Simulation summary

1. cubic LiYAuTl in F-43m, #216: LDA volume of the conventional unit cell 305.0 Å³, number of atoms in the cell 16
2. orthorhombic HfO2 in Pca21, #29: vdW-DF conventional cell volume (12 atoms) 140.0 Å³
3. layered perovskite Sr2MoO4 in I4/mmm, #139: PET-OMat-S (machine-learned potential) cell volume (Z = 2) 208.9 Å³
4. Mg3Si2GeAs6 in P31m: r²SCAN unit cell volume 292.4 Å³, number of atoms in the cell 12
5. tetragonal Li2CdSnTe4 in I-4, #82: r2SCAN+rVV10 unit-cell volume (16 atoms) 522.2 Å³, volume per atom 32.64 Å³
6. HfTiSi2 in Pmn21: PBEsol cell volume 124.8 Å³, number of formula units Z 2
7. rhombohedral Zn2In2O5 in R3m, #160: MACE-MPA-0 (machine-learned potential) unit cell volume (hexagonal axes) 364.4 Å³, number of atoms in the cell 27, volume per atom 13.50 Å³
8. rhombohedral CdInBiTe in R3m, #160: PET-OMat-S (machine-learned potential) unit cell volume (hexagonal axes) 462.7 Å³, number of formula units Z 3, volume per atom 38.56 Å³
9. NaRaTaSe4 in P21/m: r2SCAN+rVV10 cell volume V 433.3 Å³, number of atoms in the cell 14
10. tetragonal RuIr in P4/nmm, #129: SevenNet-0 (machine-learned potential) unit cell volume 56.63 Å³, number of atoms in the cell 4
11. matlockite-type PbBrF: AM05 unit cell volume (Z = 2) 134.8 Å³
12. Ga3AlN2P2 in P3m1: PBE+D3(BJ) cell volume V 123.6 Å³, number of atoms in the cell 8
13. HfWO5 in Pm: PET-OMat-S (machine-learned potential) unit cell volume 99.97 Å³, number of atoms in the cell 7
14. tetragonal Hf4Pd2Ag3Au3 in I4mm, #107: optPBE-vdW unit cell volume 441.9 Å³, number of atoms in the cell 24
15. Mo3O8 in P21/m: r2SCAN+U unit-cell volume 306.7 Å³, number of formula units Z 2
16. rhombohedral CoNiSi4 in R-3m, #166: PBE cell volume V (hexagonal axes) 233.2 Å³, number of formula units Z 3